Calculated properties

Within r²SCAN+U shifted to the HSE06 gap, CoMgF5 [Immm, orthorhombic] is found to have a refractive index in the long-wavelength limit of 1.51, a high-frequency dielectric constant of 2.28, an index of refraction at 589 nm of 1.53, an optical birefringence (λ → ∞) of 0.039, an optical birefringence at 589 nm of 0.044 and an Abbe value of 30.
Within r²SCAN+rVV10 shifted to the HSE06 gap, C20H12Cd3N14S6 [P-1, triclinic] is found to have a refractive index in the long-wavelength limit of 1.88, a high-frequency dielectric constant of 3.55, an index of refraction at 589 nm of 1.95, an optical birefringence (λ → ∞) of 0.450, an optical birefringence at 589 nm of 0.513 and an Abbe value of 18.